Calculated properties

Q: What does DFT-r2SCAN give for trigonal MgSc₂GeO₆ [P3̄m1] ((0001) biaxial strain, ε = +0.8%) (remark: doubtful: differences from other cells or methods may come from unequal k-meshes, smearings or other settings; without LO-TO splitting)?
A: The highest phonon wavenumber at q = 0 (without LO–TO splitting) is 787 1/cm.